Calculated properties

1. GdY2As2 (Immm): r²SCAN magnetic moment per formula unit 0.00 μB
2. CuAl2O4 (copper aluminate) (Fd-3m): BEEF-vdW magnetic moment per formula unit 1.00 μB